Crystal, Symmetry, Functional, Result
2H-tungsten(IV) selenide, P6₃/mmc, optB88-vdW, unit cell volume 127.8 Å³; number of atoms in the cell 6
GaBSb₂, R3m, PET-OMat-S (machine-learned potential), "unit cell volume (hexagonal axes, 12 atoms) 286.6 Å³"
Y2PtAg, Amm2, r2SCAN, unit cell volume 185.8 Å³; number of atoms in the cell 8
TiIrSi₂, Pmc2₁, PBEsol, unit cell volume 111.7 Å³; number of formula units Z 2
RbPbI₂Br, Pmmm, PET-OMAD-S+D3(BJ) (machine-learned potential), unit cell volume 201.9 Å³; number of atoms in the cell 5
Na₂HgSiSe₄, I-42m, HSE06, unit cell volume 390.7 Å³; number of formula units Z 2; volume per atom 24.42 Å³
2H-gallium(III) antimonide, -, r2SCAN, unit cell volume 114.7 Å³; number of atoms in the cell 4
Fe₁₃Zn₃, Pm-3m, r2SCAN, unit cell volume 191.2 Å³; number of formula units Z 1
ZrAl₄C₄, P-3m1, r2SCAN+rVV10, unit cell volume (9 atoms) 105.9 Å³
Co2IrGa2, P4/mmm, LDA, unit cell volume (Z = 2) 118.7 Å³
cubic perovskite CsYbCl₃, -, MACE-MPA-0 (machine-learned potential), unit cell volume 161.2 Å³; number of formula units Z 1
In₂SiO, Fdd2, SevenNet-l3i5 (machine-learned potential), unit cell volume (32 atoms) 730.0 Å³
Ca₄N₂BrI, R-3m, r2SCAN, unit cell volume (hexagonal axes) 517.3 Å³; number of atoms in the cell 24
γ′-trinickel aluminide, Pm-3m, PBEsol, unit cell volume (Z = 1) 43.61 Å³
La₂MnCoPb₂, P-4m2, PBEsol, unit cell volume (Z = 1) 149.3 Å³
Ti2Nb2WRu3, P4/mmm, r2SCAN, unit cell volume 123.9 Å³; number of atoms in the cell 8
MgGe₂, R-3m, LDA, "unit cell volume (hexagonal axes, 9 atoms) 184.5 Å³"
Li4SrP2, R-3m, BEEF-vdW, "unit cell volume (hexagonal axes, 21 atoms) 371.2 Å³"
CuAlP₂Se₆, P1, r2SCAN+rVV10, unit cell volume 232.3 Å³; number of formula units Z 1
ordered Hf₀.₅Zr₀.₅O₂, Pc, PET-OMat-S (machine-learned potential), unit cell volume (12 atoms) 142.3 Å³
YPd₂Sn, P6₃/mmc, r2SCAN, unit cell volume (Z = 2) 161.1 Å³; volume per atom 20.14 Å³
BaAuBi, P4/nmm, r2SCAN+rVV10, unit cell volume (Z = 2) 195.5 Å³
GdBiO3, P63/mmc, r2SCAN, unit cell volume (10 atoms) 166.8 Å³
Ti₃Mo₃IrCu, R3, PBEsol, "unit cell volume (hexagonal axes, Z = 3) 354.5 Å³"